At the DFT (LDA) level, MnZnCl2Br2 (C2/m) (remark: another spin order may be lower) shows a total magnetic moment per formula unit of 5.00 μB. According to DFT-r2SCAN, Hf7RuO16 (P1) has a total magnetic moment per formula unit of 0.00 μB. According to SCAN, cubic Laves phase SmRh2 (remark: 4f moments left out) has a total magnetic moment per formula unit of 0.00 μB. According to r2SCAN+rVV10, InNbOF4 (P21/c) has a total magnetic moment per formula unit of 0.00 μB. According to r2SCAN+U, ZnMnGeO4 (Pnma) has a total magnetic moment per formula unit of 0.00 μB. According to DFT-r2SCAN, Ni4B6O15 (R3) (remark: another spin order may be lower) has a total magnetic moment per formula unit of 4.0 μB. According to DFT-PBEsol, NbV2MoSe6 (R3) (remark: another spin order may be lower) has a total magnetic moment per formula unit of 1.24 μB. At the DFT-r2SCAN level, MnGe (P63/mmc) shows a total magnetic moment per formula unit of 3.07 μB. At the DFT-PBEsol level, MgMnIn4S8 (R3m) (remark: doubtful; other calculations of this phase find no net moment) shows a total magnetic moment per formula unit of 4.96 μB. According to DFT-PBE, Mg3Cr2Si (Fd-3m) (remark: another spin order may be lower) has a total magnetic moment per formula unit of 4.69 μB. At the DFT-r2SCAN level, Y2GaSi (P21/m) (remark: the magnetic order is undecided) shows a total magnetic moment per formula unit of 0.00 μB. According to r2SCAN+rVV10, Zn3Ti2O7 (Cmc21) has a total magnetic moment per formula unit of 0.00 μB. According to DFT-PBE, Mn2Fe2PtNi3 (Amm2) (remark: another spin order may be lower) has a total magnetic moment per formula unit of 14.15 μB. At the DFT-r2SCAN level, Ti4CrAu3 (P4/mmm) shows a total magnetic moment per formula unit of 0.00 μB. According to DFT-r2SCAN, Cs2TiTeS2 (Cmcm) has a total magnetic moment per formula unit of 0.00 μB. According to r2SCANh, Mg8Cd15SiS24 (P1) has a total magnetic moment per formula unit of 0.00 μB. At the DFT-r2SCAN level, FeAg12In3 (P4/mmm) (remark: another spin order may be lower) shows a total magnetic moment per formula unit of 3.15 μB. At the r2SCAN+rVV10 level, BaSr3CdZn3Sn19 (R3m) shows a total magnetic moment per formula unit of 0.00 μB. According to DFT-r2SCAN, SrMnRuO5 (C2) has a total magnetic moment per formula unit of 0.00 μB. At the rev-vdW-DF2 level, CrNb2CN2 (Immm) shows a total magnetic moment per formula unit of 0.00 μB. At the DFT-PBEsol level, CrSi (Pm-3m) (remark: another spin order may be lower) shows a total magnetic moment per formula unit of 0.93 μB. According to r2SCAN+rVV10, Cs2HfS4 (Pbca) has a total magnetic moment per formula unit of 0.00 μB. According to DFT-r2SCAN, LiMgCd (Pnma) has a total magnetic moment per formula unit of 0.00 μB. According to DFT-r2SCAN, CsBa11Th4Au24Zn8 (P6/mmm) has a total magnetic moment per formula unit of 0.00 μB.